Calculated properties

compound & symmetry & method & remark & result \\
\hline
CrRhGa & P3m1 & r2SCAN+SOC & another spin order may be lower & magnetic moment per formula unit 3.37 μB \\
KICl$_{2}$ (potassium iododichloride) & P4/mmm & r2SCAN+rVV10 & - & magnetic moment per formula unit 0.00 μB \\
Na$_{2}$NiBeGa$_{4}$As$_{3}$ & R3m & r2SCAN meta-GGA & - & total spin moment 0.00 μB/formula unit \\
TlCuHfS3 & Cmcm & r2SCAN meta-GGA & - & total magnetic moment 0.00 μB per formula unit \\
Mn2SbO2(PO4) & Pnma & r2SCAN+U & - & total spin moment 0.00 μB per formula unit \\
Na$_{2}$TlHf$_{6}$N$_{9}$ & P$\bar{3}$1m & DFT (PBEsol) & - & net moment per formula unit 0.00 μB \\
DyCo12B6 & R-3m & r2SCAN meta-GGA & 4f moments left out & total magnetic moment 9.56 μB per formula unit \\
NbTaCo3Ir & R3m & r2SCAN meta-GGA & another spin order may be lower & total magnetic moment 4.92 μB/formula unit \\